Formula	Symmetry	System	Theory	Remark	Result
Ta$_2$AlC MAX phase	P6$_3$/mmc, no. 194	-	HSE12s+SOC	-	DOS within ~0.2 eV of E$_F$ 0.313 states/eV per atom
TlMnAlF$_6$	Imma, no. 74	-	r2SCAN+U	-	electron DOS mass m$_{de}$ 4.4 m0; conduction band effective density of states N$_c$ at room temperature 2.3e+20 cm^-3; energy of the next same-spin conduction band above the lowest conduction band 0.34 eV; hole density-of-states effective mass 26 m0; N$_V$ (300 K) 3.4e+21 cm^-3; splitting between the top valence band and the next same-spin band 0.26 eV
Zn$_2$MnO$_4$	P4$_3$22, no. 95	at a temperature of 300 K	r2SCAN+U	-	cubic-to-harmonic force ratio in percent at classical thermal displacements 15; percentage contribution of four-phonon processes to the scattering of heat-carrying phonons 5; off-diagonal contribution to lattice thermal conductivity in percent 4
CaAgSn	P-6m2	-	r2SCAN	-	average Bader volume of Ca 14.5 Å³; average Bader volume of Ag 26.9 Å³; average Bader volume of Sn 32.2 Å³
TaVRu$_2$	P4/mmm, no. 123	-	r2SCAN	-	ρλ along the worst axis 10.9 ×10⁻¹⁶ Ω m²
AgPd$_2$Te$_4$	P2/m, no. 10	-	r2SCAN+rVV10	-	DOS(E$_F$) 0.40 per eV per atom
ZrS$_3$	P2$_1$/m, no. 11	interstitial hydrogen, in the growth environment that most promotes this defect	r2SCAN+rVV10 with HSE06 band edges	-	E$_f$(q = +1, E$_F$ = E$_{VBM}$) 0.32 eV; E$_f$(q = 0, E$_F$ = E$_{VBM}$) 1.99 eV; E$_f$(q = -1, E$_F$ = E$_{VBM}$) 2.54 eV
Mg$_2$Cd$_2$Te$_3$Se	C2, no. 5	mobile holes (h⁺)	HSE06 with spin–orbit coupling	-	maximum power factor per unit relaxation time (PF/τ) at room temperature 7.1 ×10¹⁰ W/(m K² s); maximum power factor per unit relaxation time (PF/τ) at 600 K 21 ×10¹⁰ W/(m K² s); maximum power factor per unit relaxation time (PF/τ) at 900 K 35 ×10¹⁰ W/(m K² s)
CaEuAuN	Cmcm, no. 63	-	r2SCAN	-	atomic volume 20.4 Å³ per atom
CrNi$_7$	P4/mmm, no. 123	-	r2SCAN	-	Drude plasma energy ħΩ_p 4.45 eV; RMS Fermi velocity 2.40 ×10⁵ m/s; ρλ 7.55 ×10⁻¹⁶ Ω m²; ħω_p,min 4.36 eV; ħω_p (max) 4.49 eV; ρλ product along the best axis 7.51 ×10⁻¹⁶ Ω m²
Mo4GaSnC2	P-6m2	-	r2SCAN	-	E$_{form}$ -0.04 eV/atom
Ca$_3$P$_3$N$_7$	P2/c, no. 13	-	r2SCAN shifted to the HSE06 gap	-	refractive index in the long-wavelength limit 2.04; ion-clamped dielectric constant 4.18; index of refraction at 589 nm 2.09; optical anisotropy Δn in the long-wavelength limit 0.052; birefringence at 589 nm 0.058; reciprocal dispersive power 35
CaSe$_3$	Pc, no. 7	-	PET-OMAD-S (machine-learned potential)	-	E$_{form}$ -0.93 eV/atom
RbZnAuS$_2$	Cmme, no. 67	-	r2SCAN+rVV10	-	modulus of elasticity in shear 11 GPa; Young's modulus E 29 GPa
ZnMnAl4Se8	P-4	-	r2SCAN+rVV10	-	energy above the convex hull 1 meV per atom; cohesive energy of the solid 3.96 eV/atom; mass per unit volume 4.22 g cm⁻³
InSe(0001) (P$\bar{6}$m2) on top of CaS(100) (Fm$\bar{3}$m)	-	-	r2SCAN+rVV10	-	work of separation W$_{sep}$ 0.27 J m⁻²; smallest cross-interface atomic separation 3.44 Å; interface dipole potential 0.18 eV
TiSn3O8	Immm	-	r2SCAN	-	modulus of elasticity in shear 101 GPa; Young's modulus E 263 GPa
C$_{11}$H$_{15}$N$_3$O$_3$	P2$_1$, no. 4	-	r2SCAN+rVV10	-	energy above the convex hull 278 meV per atom; cohesive energy of the solid 4.63 eV/atom; mass per unit volume 1.43 g cm⁻³
LaPdIn$_6$	P4/mmm, no. 123	-	r2SCAN	-	DOS(E$_F$) 0.30 per eV per atom
Mn$_3$InGaAs$_4$	P3m1, no. 156	-	r2SCAN+rVV10	-	E$_{form}$ -0.37 eV/atom
BaCo$_2$N$_2$	I4/mcm, no. 140	-	r2SCAN	-	reflectance at 450 nm 41 %; reflectance at 550 nm 43 %; reflectance at 633 nm 44 %; reflectance at 650 nm 43 %
La$_2$NiPt$_3$P$_4$	P$\bar{4}$m2, no. 115	-	r2SCAN	-	atomic volume 17.5 Å³ per atom
Pd$_6$Cu	R$\bar{3}$, no. 148	-	r2SCAN	-	DOS within ~0.2 eV of E$_F$ 1.740 states/eV per atom; G$_{Hill}$ 43.80 GPa; polycrystalline Young's modulus (Hill) 121.6 GPa; elastic stiffness constant C$_{11}$ 260.2 GPa; elastic stiffness constant C$_{12}$ 149.8 GPa; elastic stiffness constant C$_{13}$ 134.2 GPa
Rb$_2$LiGa$_3$F$_{12}$	R$\bar{3}$m, no. 166	-	r2SCAN	-	nearest-neighbour Ga–F distance 1.82 Å; nearest-neighbour Li–F distance 2.01 Å; nearest-neighbour Rb–F distance 2.97 Å
Sr2Ir3Cu	R-3m	-	HSE06	-	computed energy band gap 0.00 eV
Sr$_2$ScSbO$_6$	C2/m, no. 12	-	r2SCAN	-	main component V$_{zz}$ of the EFG tensor at Sr -3.11 ×10²¹ V/m²; strontium electric field gradient (EFG) asymmetry parameter 0.46; absolute value of eQV_zz/h at the strontium nucleus 23.0 MHz; highest Sr NQR frequency 3.76 MHz; main component V$_{zz}$ of the EFG tensor at Sc 0.37 ×10²¹ V/m²; scandium electric field gradient (EFG) asymmetry parameter 0.92
Ca$_6$Al$_3$Si$_8$N$_{18}$	P1, no. 1	-	r2SCAN	-	E$_{VBM}$ − E$_{VBM}$(opposite spin) 0.07 eV; spin splitting between the conduction band edges 3.09 eV
ordered Mg$_{0.5}$Cd$_{0.5}$Te	P$\bar{4}$m2, no. 115	-	HSE06	-	computed energy band gap 2.37 eV
Y$_2$ZnSn(010) slab	P2$_1$/m, no. 11	6.3 Å thick film	PET-OMat-S (machine-learned potential)	-	surface formation energy 0.99 J m⁻²
Rb$_2$Hg$_3$S$_4$	Ibam, no. 72	lithium substitutional on mercury, at (0, 0, 0.25) on Wyckoff site 4a, growth optimized to form this defect	r2SCAN+rVV10 with HSE06 band edges	-	formation energy with the Fermi level at midgap 0.11 eV
EuMn$_2$O$_5$	Pbam, no. 55	-	r2SCAN+U	-	E$_{form}$ -2.44 eV/atom
a-SiAlCaO$_x$ (Si:Al:Ca = 48:27:25)	-	-	r2SCAN	a learned potential made the glass	low-frequency dielectric constant 6.69